Compound  Symmetry  Functional  Result
CuMn2O4  P4122  r²SCAN+U  unit cell volume (Z = 4) 294.6 Å³; volume per atom 10.52 Å³
lanthanum copper oxyselenide (LaCuOSe)  P4/nmm  rVV10  unit cell volume 150.0 Å³; number of atoms in the cell 8